First-principles data

Compound & Symmetry & Functional & Result \\
\hline
HfMnRhIr & P-42m & r2SCAN meta-GGA & volume of the unit cell (16 atoms) 251.9 Å³ \\
NaCoAlH5 & P4/nmm & r2SCAN meta-GGA & volume of the unit cell (Z = 2) 127.7 Å³ \\
Nb5C6 & P63/mcm & PET-OMat-S (machine-learned potential) & volume of the unit cell (22 atoms) 268.1 Å³ \\
C$_{3}$NSc$_{5}$ & P6$_{3}$mc & r2SCAN meta-GGA & volume of the unit cell (Z = 2) 282.0 Å³ \\
Np & Pnma & r2SCAN meta-GGA & volume of the unit cell 145.4 Å³; number of atoms in the cell 8 \\
Co4Ag & R-3m & EAM (force field) & volume of the unit cell (hexagonal axes) 187.6 Å³; number of formula units Z 3 \\
Co$_{2}$Ga$_{4}$Zr$_{3}$ & C2/m & r2SCAN meta-GGA & volume of the unit cell (18 atoms) 301.5 Å³ \\
CaCu$_{2}$Mg$_{2}$ & P-1 & HSE12s & volume of the unit cell (Z = 1) 111.0 Å³; volume per atom 22.20 Å³ \\
AlCu$_{2}$O$_{4}$Sc & P-3m1 & DFT (PBE) & volume of the unit cell (8 atoms) 93.55 Å³ \\
Sb$_{4}$SeTe$_{5}$ & Imm2 & r2SCAN meta-GGA & volume of the unit cell 619.9 Å³; number of formula units Z 2 \\
seifertite (O$_{2}$Si) & Pbcn & DFT (PBE) & volume of the unit cell 94.68 Å³; number of atoms in the cell 12 \\
TaTe$_{2}$ & Fmm2 & r2SCAN+D3(BJ)-ATM & volume of the unit cell 334.8 Å³; number of atoms in the cell 12 \\